First-principles data

According to r²SCAN+rVV10, tetragonal lutetium phosphate (100) on hexagonal tungsten diselenide (0001) has a work of separation of 0.362 J m⁻², a shortest distance across the interface of 3.06 angstrom and an interface dipole potential of 0.192 eV.